CdZn3O4 [P3m1] by r²SCAN + spin-orbit coupling (remark: The undoped crystal's own electrons and holes change the coefficient by 10 μV/K or more up to 10¹⁸ per cm³ at 600 K and up to 10¹⁹ at 900 K, and the second set's often at heavier doping and lower temperature too. Those values, of which some even have their sign reversed, hang on the gap, and on giving electrons and holes the same relaxation time. r2SCAN usually makes a gap too narrow. HSE06 gives these bands a gap of 1.70 eV) -> undoped a-axis Seebeck coefficient at 600 K -380 uV/K, undoped a-axis Seebeck coefficient at 900 K -252 uV/K, Seebeck tensor component Scc at 600 K without doping -487 uV/K, Seebeck tensor component Scc at 900 K without doping -335 uV/K